Calculated properties

| Formula | Symmetry | Case | Functional | Remark | Result |
|---|---|---|---|---|---|
| CoNb$_{4}$Ru$_{5}$ | #12 | - | r2SCAN | - | plasma frequency 3.08 eV; rms electron group velocity at E$_{F}$ 3.68 ×10⁵ m/s; ρ$_{0λ}$ product 20.7 ×10⁻¹⁶ Ω m²; minimum plasma frequency 2.65 eV; ħω_p (max) 3.37 eV; ρλ product along the best axis 17.4 ×10⁻¹⁶ Ω m² |
| Cu2MoO4 | R-3 | - | r2SCAN+U | - | volume per atom 14.6 Å^3/atom |
| BaPt$_{2}$Sr | #187 | - | r2SCAN | - | electronic DOS at the Fermi energy 0.23 per eV per atom |
| AlBa$_{2}$LaS$_{5}$ | #36 | - | r2SCAN+rVV10 | - | F$_{vib}$(50 K) 34 meV/atom; F$_{vib}$(100 K) 30 meV/atom; F$_{vib}$(200 K) 11 meV/atom; F$_{vib}$(298 K) -19 meV/atom; F$_{vib}$(600 K) -151 meV/atom; F$_{vib}$(1000 K) -385 meV/atom |
| GaLa$_{2}$Ni$_{2}$ | #15 | - | r2SCAN | - | size of the Ni NMR quadrupolar coupling C$_{Q}$ 29.6 MHz; highest pure quadrupole resonance frequency of nickel 14.8 MHz; EFG V$_{zz}$ (Ga) -1.69 ×10²¹ V/m²; asymmetry parameter of the electric field gradient at Ga 0.04; size of the Ga NMR quadrupolar coupling C$_{Q}$ 7.00 MHz; highest pure quadrupole resonance frequency of gallium 3.50 MHz |
| CuSi | #71 | - | MACE-MPA-0 (machine-learned potential) | - | volume per atom 14.2 Å^3/atom |
| C$_{4}$OZr$_{8}$ | #115 | - | r2SCAN | - | first-neighbor distance r(Zr–C) 2.21 Å; first-neighbor distance r(Zr–O) 2.32 Å |
| HfAuZn | P63/mmc | - | r2SCAN | - | imaginary part of the interband dielectric function at 3 eV 14; imaginary part of the interband dielectric function at 5 eV 5.4 |
| Ge$_{2}$RhY | #166 | - | r2SCAN | - | first-neighbor distance r(Rh–Ge) 2.53 Å; first-neighbor distance r(Y–Ge) 2.94 Å |
| HfV3O9 | Cc | - | r2SCAN+U and HSE06 | - | highest longitudinal piezoelectric constant e 0.23 C/m2; maximum longitudinal piezoelectric coefficient d$_{33}$* 3.5 pC/N; maximum shear piezoelectric charge constant 4.6 pC/N; absolute hydrostatic piezoelectric constant d$_{h}$ 4.6 pC/N; maximum g$_{33}$ over all directions 31.6 mV m/N; largest squared thickness coupling factor 0.8 % |
| RhNiAl2 | Cmmm | - | optPBE-vdW | - | near-Fermi-level density of states (DOS, window half-width ≈ 0.2 eV) 0.533 states/eV per atom; average Fermi velocity 5.135 10⁵ m/s |
| Al3InS4Se2 | Cm | - | PBEsol | - | lowest optical-branch frequency at the BZ center (negative for an imaginary mode) 50.66 cm⁻¹ |
| In2GeS4 | C2/m | - | r2SCAN | - | elastic stiffness C46 -7.7 GPa |
| lithium azide | #12 | $\mathrm{C_{N}}$ defect, Wyck. 2d, x/a = 0, y/b = 0.5, z/c = 0.5 | r2SCAN with HSE06 band edges | further charges may be stable | PL band width W(300 K) for electron capture by the 0 state 0.67 eV |
| RhSb2 | P21/c | holes | r2SCAN + SOC | The undoped crystal's own electrons and holes change the coefficient by 10 μV/K or more up to 10¹⁹ per cm³ at 300 K, up to 10²⁰ at 600 K and up to 10²⁰ at 900 K, and the second set's often at heavier doping and lower temperature too. Those values, of which some even have their sign reversed, hang on the gap, and on giving electrons and holes the same relaxation time. HSE06 gives these bands a gap of 0.14 eV | thermopower at 600 K for a doping level of 1e+18 cm⁻³ -2 μV K⁻¹; thermopower at 600 K for a doping level of 1e+19 cm⁻³ 32 μV K⁻¹; thermopower at 600 K for a doping level of 1e+20 cm⁻³ 167 μV K⁻¹; thermopower at 600 K for a doping level of 1e+21 cm⁻³ 84 μV K⁻¹ |
| HfAu | P4/mmm | (110) surface | r2SCAN | - | E$_{surf}$ 1.59 J/m^2 |